Calculated properties

At the PET-MAD-S 1.6 (machine-learned potential) level, PtBi2 (space group P31m) shows an E − E(Pa-3) of 55.79 meV/atom.